- Na₂CuP in #63, (1 0 0) surface plane: the study of adsorption in HSE06+D4 (starting from r2SCAN's structures) (remark: at this coverage) H adsorption energy (HSE06+D4) 0.83 eV
- Rb2Cu2ZrTe4 in C222, (010) surface: the study of adsorption in HSE06+D4 (starting from r2SCAN+rVV10's structures) (remark: at this coverage) H adsorption energy (HSE06+D4) 1.19 eV
- Ru₂B₃ in #194, (0001) surface plane: the study of adsorption in HSE06+D4 (starting from r2SCAN's structures) H adsorption energy (HSE06+D4) -1.327 eV, E_ads of CO (HSE06+D4) -2.56 eV, difference in adsorption energies (H minus CO) at the HSE06-D4 level 1.23 eV
- MgRuB in #62, (1 0 1) surface plane: the study of adsorption in HSE06+D4 (starting from r2SCAN's structures) H adsorption energy (HSE06+D4) -0.861 eV